Compound	Symmetry	Theory	Result
WNiIr2	I4/mmm	r2SCAN	density of states at the Fermi level 0.84 per eV per atom
Rh3ZnGa2	P4/mmm	HSE06	lowest ω_opt(Γ) (< 0 if imaginary) 96.32 1/cm